Simulation summary

HSE06 gives Fe₂O₃ (space group No. 36) a theoretical least direct gap of 4.29 eV, a density of 3.34 g/cm³ and an energy above competing phases of 66 meV/atom. Experiment gives Fe2O3 (corundum, R-3c) a smallest direct gap of 2.58 eV (photoelectrochemical spectral response). Experiment gives Fe2O3 (hexagonal, R-3c) a density of 5.24 g/cm³.